At the SevenNet-l3i5 (machine-learned potential) level, tetragonal BaMg4Ge2Si in No. 123 shows a unit cell volume of 189.5 Å³ and a number of formula units Z of 1. According to r2SCAN+SOC, orthorhombic Ti6Cd2Cu in No. 69 has a volume of the unit cell of 617.2 Å³ and a number of atoms in the cell of 36. At the MACE-MPA-0 (machine-learned potential) level, CdSc2O4 in P-42m shows a unit cell volume (Z = 1) of 120.4 Å³. According to r2SCAN, Ti2Sn3 in Fmmm has a cell volume of 855.2 Å³ and a number of atoms in the cell of 40. At the PBEsol level, hexagonal InGaSe3 in No. 194 shows a cell volume V of 247.0 Å³, a number of formula units Z of 2 and a volume per atom of 24.70 Å³. At the LDA level, trigonal SnSi3 in No. 156 shows a cell volume V of 92.07 Å³, a number of formula units Z of 1 and a volume per atom of 23.02 Å³. According to r2SCAN, YCoGe in P4/nmm has a unit cell volume (6 atoms) of 111.5 Å³. According to PBE, cubic BaSrTi2O6 in No. 225 has a unit cell volume of 506.1 Å³ and a number of atoms in the cell of 40. According to HSE06, rhombohedral Nb2Ru3Sn2 in No. 160 has a unit cell volume (hexagonal axes) of 361.6 Å³ and a number of formula units Z of 3. According to r2SCAN, Ni2In-type CaF2 in P63/mmc has a unit cell volume (Z = 2) of 72.04 Å³. At the PET-OMat-S (machine-learned potential) level, Pt3Al in I4/mcm shows a unit-cell volume of 241.4 Å³ and a number of formula units Z of 4. According to PBEsol, orthorhombic TiWO5 in No. 26 has a unit-cell volume (Z = 2) of 222.3 Å³ and a volume per atom of 15.88 Å³. According to PBE, rhombohedral Ba2InSbO6 in No. 148 has a unit cell volume (hexagonal axes, Z = 3) of 442.0 Å³. According to OFR2, rock-salt CaTe in Fm-3m has a conventional cell volume of 250.1 Å³ and a number of formula units Z of 4. At the PBEsol level, orthorhombic La2HfN in No. 71 shows a unit cell volume (Z = 2) of 196.0 Å³ and a volume per atom of 24.50 Å³. According to MACE-MPA-0 (machine-learned potential), tetragonal Fe2CoMn in No. 123 has a unit-cell volume of 134.1 Å³ and a number of atoms in the cell of 12.